Calculated properties

BaMn3Ge2 in P63/mmc
functional: r²SCAN
reflectance dip wavelength: 430 nm
reflectivity at the dip: 33 %

η2-AlCu
functional: r²SCAN
reflectance dip wavelength: 620 nm
reflectivity at the dip: 50 %

Ga2GeLa in P4/mmm, no. 123
functional: r²SCAN
reflectance dip wavelength: 690 nm
reflectivity at the dip: 70 %

AlCePd in P-62m, no. 189
functional: r²SCAN
reflectance dip wavelength: 420 nm
reflectivity at the dip: 42 %